Calculated properties

With r2SCAN + spin-orbit coupling, we obtain for electron carriers in vanadium dioxyfluoride (No. 62) a Seebeck coefficient at room temperature and a carrier concentration of 1e+18 cm⁻³ of -697 μV K⁻¹, a Seebeck coefficient at room temperature and a carrier concentration of 1e+19 cm⁻³ of -498 μV K⁻¹, a Seebeck coefficient at room temperature and a carrier concentration of 1e+20 cm⁻³ of -303 μV K⁻¹ and a Seebeck coefficient at room temperature and a carrier concentration of 1e+21 cm⁻³ of -132 μV K⁻¹.
Calculations on CaTa11Si24 (No. 5) with DFT-r2SCAN yield a bulk modulus K of 180 GPa.
Calculations on stannite copper manganese tin selenide with DFT-r2SCAN yield an electron effective mass m* of 0.10 m₀.
With DFT-PBEsol, we obtain for Mg6ZnSn (No. 38) (remark: doubtful: it relaxed to a cell whose proportions differ from the given one's by over 8%) a V/N of 21.3 Å3/atom.
With r2SCAN+rVV10, we obtain for Rb3Bi2NpTe6 (No. 12) a V/N of 38.5 Å3/atom.
Calculations on V2Ni9Si (P4/mmm) with DFT-r2SCAN yield a n(V 3d) per atom summed over filled states of 3.9, a centre of gravity of the occupied V 3d states with respect to the Fermi energy of -2.92 eV, a n(Ni 3d) per atom summed over filled states of 8.8, a centre of gravity of the occupied Ni 3d states with respect to the Fermi energy of -2.51 eV, a n(Si 3p) per atom summed over filled states of 3.1 and a centre of gravity of the occupied Si 3p states with respect to the Fermi energy of -5.19 eV.
Calculations on an isolated sheet of HfTaSe2Te2 (No. 10) (1-layer slab) with r2SCAN+rVV10+SOC yield a D(E) averaged from about 0.2 eV below to about 0.2 eV above EF of 0.453 states/eV per atom.
With DFT-HSE06, we obtain for Rb2GeOSeS (No. 12) a calculated smallest direct gap of 3.77 eV and a calculated band gap with SOC of 3.53 eV.